Computed values

With r²SCAN+rVV10, we obtain for amorphous Ge25As14Se61 (remark: a learned potential made the glass) a vibrational contribution to the entropy at 300 K of 4.80 k_B per atom and a vibrational zero-point energy of 28.1 meV per atom.
With r²SCAN+rVV10, we obtain for 45TiO₂–36.7BaO–18.3Nb₂O₅ glass (mol%) (remark: a learned potential made the glass) a vibrational contribution to the entropy at 300 K of 2.65 k_B per atom and a vibrational zero-point energy of 66.6 meV per atom.
With r²SCAN+rVV10, we obtain for amorphous Si56Al35Zr9 oxynitride with 34% N (remark: a learned potential made the glass) a vibrational contribution to the entropy at 300 K of 1.55 k_B per atom and a vibrational zero-point energy of 99.0 meV per atom.
With r²SCAN+rVV10, we obtain for La₀.₆Zr₀.₄O₁.₅₇₆N₀.₀₈₃ glass (remark: a learned potential made the glass) a vibrational contribution to the entropy at 300 K of 2.84 k_B per atom and a vibrational zero-point energy of 56.2 meV per atom.
With r²SCAN+rVV10, we obtain for amorphous Zr35La13Te52 oxide (remark: a learned potential made the glass) a vibrational contribution to the entropy at 300 K of 2.71 k_B per atom and a vibrational zero-point energy of 63.1 meV per atom.
Calculations on Ge₃₈Te₆₂ glass with r²SCAN+rVV10 (remark: a learned potential made the glass) yield a vibrational contribution to the entropy at 300 K of 5.62 k_B per atom and a vibrational zero-point energy of 20.4 meV per atom.
With r²SCAN+rVV10, we obtain for 90ZrO₂-5GeO₂-5TeO₂ glass (mol%) (remark: a learned potential made the glass) a vibrational contribution to the entropy at 300 K of 2.26 k_B per atom and a vibrational zero-point energy of 68.5 meV per atom.
Calculations on amorphous Bi58Hf24Ta18 oxide with r²SCAN+rVV10 (remark: a learned potential made the glass) yield a vibrational contribution to the entropy at 300 K of 3.07 k_B per atom and a vibrational zero-point energy of 57.6 meV per atom.
With r2SCAN, we obtain for non-crystalline Co₆₂Fe₁₉B₁₄Si₅ (remark: a learned potential made the glass) a vibrational contribution to the entropy at 300 K of 3.16 k_B per atom and a vibrational zero-point energy of 45.4 meV per atom.
With r²SCAN+rVV10, we obtain for Hf₀.₈₅Lu₀.₀₉Sr₀.₀₆O₀.₇₅₈N₀.₇₅₈ glass (remark: a learned potential made the glass) a vibrational contribution to the entropy at 300 K of 2.60 k_B per atom and a vibrational zero-point energy of 65.5 meV per atom.
Calculations on amorphous W64Y36 with r2SCAN (remark: a learned potential made the glass; the alloy has partly unmixed) yield a vibrational contribution to the entropy at 300 K of 4.90 k_B per atom and a vibrational zero-point energy of 23.1 meV per atom.
With r²SCAN+rVV10, we obtain for Ge₃₈Se₄₀Te₂₂ glass (remark: a learned potential made the glass) a vibrational contribution to the entropy at 300 K of 5.08 k_B per atom and a vibrational zero-point energy of 25.3 meV per atom.
Calculations on 50.9Ta₂O₅–24.6Nb₂O₅–24.6HfO₂ glass (mol%) with r²SCAN+rVV10 (remark: a learned potential made the glass) yield a vibrational contribution to the entropy at 300 K of 2.44 k_B per atom and a vibrational zero-point energy of 71.2 meV per atom.
With r²SCAN+rVV10, we obtain for Si₀.₄Y₀.₃₂Al₀.₂₈O₁.₃₈₉N₀.₂₀₈ glass (remark: a learned potential made the glass) a vibrational contribution to the entropy at 300 K of 1.91 k_B per atom and a vibrational zero-point energy of 88.1 meV per atom.
Calculations on amorphous Co56Si16Zr15B13 with r2SCAN (remark: a learned potential made the glass) yield a vibrational contribution to the entropy at 300 K of 3.08 k_B per atom and a vibrational zero-point energy of 47.6 meV per atom.
With r2SCAN, we obtain for non-crystalline W₅₁Ti₄₉ (remark: a learned potential made the glass; some cells are partly ordered) a vibrational contribution to the entropy at 300 K of 4.17 k_B per atom and a vibrational zero-point energy of 30.6 meV per atom.
Calculations on Al₀.₅₆Hf₀.₃₃Si₀.₁₁O₀.₆₈₈N₀.₆₈₈ glass with r²SCAN+rVV10 (remark: a learned potential made the glass) yield a vibrational contribution to the entropy at 300 K of 1.86 k_B per atom and a vibrational zero-point energy of 85.8 meV per atom.
Calculations on amorphous B74Si17O9 at 2.063 g/cm³ with r²SCAN+rVV10 (remark: a learned potential made the glass) yield a vibrational contribution to the entropy at 300 K of 1.36 k_B per atom and a vibrational zero-point energy of 104 meV per atom.
With r2SCAN, we obtain for amorphous Fe73P19B8 (remark: a learned potential made the glass) a vibrational contribution to the entropy at 300 K of 3.19 k_B per atom and a vibrational zero-point energy of 44.8 meV per atom.
With r²SCAN+rVV10, we obtain for Si₀.₅₈Al₀.₃₃Sr₀.₀₉O₁.₁₂₂N₀.₄₁₅ glass (remark: a learned potential made the glass) a vibrational contribution to the entropy at 300 K of 1.66 k_B per atom and a vibrational zero-point energy of 98.4 meV per atom.
With r²SCAN+rVV10, we obtain for Si₀.₆₆Ca₀.₃₄O₀.₅₂₆N₀.₇₅₆ glass (remark: a learned potential made the glass) a vibrational contribution to the entropy at 300 K of 1.73 k_B per atom and a vibrational zero-point energy of 94.5 meV per atom.
With r²SCAN+rVV10, we obtain for amorphous Ge50As14Te26Se10 (remark: a learned potential made the glass) a vibrational contribution to the entropy at 300 K of 4.96 k_B per atom and a vibrational zero-point energy of 25.2 meV per atom.
With r²SCAN+rVV10, we obtain for B₂₉N₂₅H₂₃Si₂₃ glass (ρ = 1.845 g/cm³) (remark: a learned potential made the glass) a vibrational contribution to the entropy at 300 K of 1.26 k_B per atom and a vibrational zero-point energy of 145 meV per atom.
Calculations on Ge₅S₈₁Te₁₄ glass with r²SCAN+rVV10 (remark: a learned potential made the glass) yield a vibrational contribution to the entropy at 300 K of 4.21 k_B per atom and a vibrational zero-point energy of 38.8 meV per atom.